Calculated properties

[DFT (LDA)] AlScSr₂O₆ (Fm-3m, no. 225): volume of the unit cell = 466.6 Å³, number of atoms in the cell = 40, volume per atom = 11.67 Å³
[PET-OMat-S (machine-learned potential)] B₃P₂Bi (P3m1, no. 156): volume of the unit cell = 175.7 Å³, number of formula units Z = 2, volume per atom = 14.64 Å³